Computed values

Al8P7As (space group P3m1)
functional: GGA-PBEsol
hole eff. mass (directional harmonic avg.): 0.407 mₑ
isotropic shear modulus μ (Hill approximation): 43.17 GPa
aggregate Young's modulus Y (VRH): 110.7 GPa
elastic stiffness c11: 148.8 GPa
elastic stiffness c12: 59.77 GPa

As2Te (space group R-3, rhombohedral)
functional: HSE06+D3
density: 6.47 g cm⁻³
energy above the lowest-energy combination of other phases: 191 meV atom⁻¹

Ba3InRh2 (space group P21/c, monoclinic)
functional: r²SCAN
number of electrons in occupied 5p states per Ba atom: 5.9
band center ε_5p − E_F of occupied Ba states: -13.83 eV
number of electrons in occupied 4d states per Rh atom: 8.9
band center ε_4d − E_F of occupied Rh states: -1.69 eV
number of electrons in occupied 5s states per In atom: 1.5
band center ε_5s − E_F of occupied In states: -5.53 eV

CeNaO5P (space group C2/c, monoclinic)
functional: r²SCAN
energy above hull (E_hull): 43 meV atom⁻¹
cohesive energy of the solid: 5.71 eV per atom
density: 3.93 g cm⁻³

amorphous C61B19H12N8 at 2.647 g/cm³
functional: r2SCAN+rVV10
remark: a learned potential made the glass; the glass is under strong stress
amorphous limit of thermal conductivity (Cahill–Pohl) at 300 K: 1.9 W m-1 K-1
Cahill-Pohl lower limit to the thermal conductivity at high T: 4.5 W m-1 K-1
v_L: 13.3 km s⁻¹
transverse acoustic velocity: 7.59 km s⁻¹

LaPb2S3 (space group P-3m1, trigonal)
functional: GGA-PBEsol
remark: without LO-TO splitting
top zone-centre optical mode: 217 cm^-1

OsPt3Si4Th2 (space group P-4m2, tetragonal)
functional: r²SCAN
avg. Bader vol. (Th): 20.6 Å³
avg. Bader vol. (Os): 20.9 Å³
avg. Bader vol. (Pt): 22.8 Å³
avg. Bader vol. (Si): 11.5 Å³

BaO6SrTi2 (space group P4/mmm, tetragonal)
functional: r²SCAN
density: 5.61 g cm⁻³
energy above the lowest-energy combination of other phases: 5 meV atom⁻¹
cohesive energy of the solid: 6.45 eV per atom

CoH6K3 (space group Pnma, orthorhombic)
functional: r2SCAN shifted to the HSE06 gap
static refractive index n(0): 1.66
high-frequency dielectric constant: 2.75
refractive index at 589 nm: 1.69
long-wavelength birefringence: 0.008
refractive-index anisotropy at 589 nm: 0.010
Abbe coefficient: 30

Sc3Cu2 (space group P4/mmm)
functional: r²SCAN
11 component of the elastic stiffness tensor in Voigt notation: 132 GPa
12 component of the elastic stiffness tensor in Voigt notation: 58.0 GPa
13 component of the elastic stiffness tensor in Voigt notation: 56.2 GPa
33 component of the elastic stiffness tensor in Voigt notation: 129 GPa
44 component of the elastic stiffness tensor in Voigt notation: 48.9 GPa
66 component of the elastic stiffness tensor in Voigt notation: 43.0 GPa

3R-S2W, +3.6% uniaxial deformation along [11-20]
functional: LDA
energy relative to the unstrained structure: 15.34 meV atom⁻¹
uniaxial stress (+ tensile, − compressive): 7.827 GPa

CuF6MgSr (space group P-31c, trigonal)
functional: r2SCAN and HSE06
ε(0): 6.3

Ag3Co4Si4 (space group I-43m, cubic)
functional: r²SCAN
density: 6.985 g cm⁻³
nearest-neighbor distance averaged over all atoms: 2.328 angstrom
cell parameter a: 6.835 angstrom
mean distance d_avg of the 8 nearest atoms from the Ag site: 2.812 angstrom

Cu3Sc4 (space group R-3m, rhombohedral)
functional: GGA-PBEsol
softest optical mode frequency at q = 0 (negative if unstable): 95.66 cm^-1
phonon-limited basal-plane resistivity at 300 K: 50.97 micro-ohm cm
phonon-limited electrical resistivity ρ_c at 300 K: 59.25 micro-ohm cm
λ_ep: 0.537
average distance an electron travels between collisions at 300 K: 2.674 nm

C2Hf3 (space group R3m, rhombohedral)
functional: r²SCAN
electronic DOS in a window of about ±0.2 eV centered on the Fermi energy: 0.527 states/eV per atom
isotropically averaged Drude plasma energy: 2.868 eV
bare in-plane plasma frequency ω_p,ab: 3.139 eV
unscreened plasma frequency along c: 2.227 eV
direction-averaged ρλ: 21.04 10⁻¹⁶ Ω m²
ρ_0λ within the basal plane: 19.77 10⁻¹⁶ Ω m²

zinc blende GaN, sulfur substitutional on nitrogen, at the allowed chemical potentials that minimize its formation energy
functional: r2SCAN with HSE06 band edges
remark: further charges may be stable
formation energy (charge 0, Fermi level at VBM): 2.57 eV

Hf5P8Sc3 (space group R-3m, rhombohedral)
functional: r²SCAN
avg. Bader charge (Sc): 1.65 e
avg. Bader charge (Hf): 1.85 e
avg. Bader charge (P): -1.77 e

HfNTiZn (20-21) surface (space group P63mc, hexagonal)
functional: r²SCAN
E_surf: 1.82 J/m2

As3CsZr2 (space group R-3m, rhombohedral)
functional: r²SCAN
E_f: -0.90 eV per atom

Ba2CuLiP2 (11-20) surface (space group P-6m2, hexagonal), 6.4 Å thick film
functional: HISS
theoretical E_g (direct): 1.335 eV

Ir3La6Sb (space group P21/m, monoclinic), iridium-193 Mössbauer spectra
functional: r²SCAN
average Mössbauer isomer shift (IS) referenced to iridium metal: 3.45 mm/s

CO3Pb (space group Pmmn, orthorhombic)
functional: r2SCAN+rVV10
remark: doubtful
CBM effective mass: 2.71 mₑ

ordered Sn0.9375Ge0.0625H4 (-111) surface (space group P1, triclinic)
functional: r2SCAN+rVV10
E_surf: 0.08 J/m2

EuIn (space group P4/mmm, tetragonal)
functional: r²SCAN
L*: 81
a* value: 0.00
CIELAB b*: -6
CIELAB chroma C*: 6

CsF7Xe (space group P213, cubic)
functional: r²SCAN
Raman shift Δν̃ of the most intense peak: 544 cm^-1
percentage of the total Raman spectral area in the strongest line: 41
Raman scattering efficiency S of the strongest mode: 210 ×10⁻⁹ per cm per sr
total Raman scattering efficiency: 510 ×10⁻⁹ per cm per sr
average electronic dielectric constant: 2.43

Mg2S4SeZn3 (space group I-4m2, tetragonal)
functional: GGA-PBEsol
K_0: 67 GPa

Co4Fe3Ir (space group P4/mmm, tetragonal)
functional: r²SCAN
Fe 3d partial density of states at the Fermi level per eV per Fe atom: 0.55
Co 3d partial density of states at the Fermi level per eV per Co atom: 0.51
Ir 5d partial density of states at the Fermi level per eV per Ir atom: 0.89

rock salt OSr (space group Fm-3m, cubic)
functional: r²SCAN
high-frequency edge of the phonon DOS: 470 cm^-1
highest Γ-point LO phonon wavenumber: 470 cm^-1
centroid of the phonon DOS: 223 cm^-1
Debye temperature from the first moment of the phonon density of states: 427 K
widest phononic band gap: 0 cm^-1
zero-point vibrational energy: 41.4 meV atom⁻¹
measured: zone-centre LO phonon 487 cm⁻¹ (cubic), Debye temperature 437.8 K (rock salt, 298 K, from elastic constants, Hill average of single-crystal elastic constants, ultrasonic pulse)

Ca3Ga8 (space group Immm, orthorhombic)
functional: r²SCAN
L*: 80
a* value: 1
CIELAB b*: 1
CIELAB chroma C*: 1

FeMnO8P2 (space group Pmc21, orthorhombic)
functional: r2SCAN+U
CBM effective mass: 2.40 mₑ

TbIrIn (space group P-62m)
functional: r²SCAN
density of states at the Fermi energy including spin-orbit interaction: 0.62 per eV per atom

NbW (space group Cmmm, orthorhombic)
functional: r²SCAN
44 component of the elastic stiffness tensor in Voigt notation: 110 GPa
55 component of the elastic stiffness tensor in Voigt notation: 58.7 GPa
66 component of the elastic stiffness tensor in Voigt notation: 62.2 GPa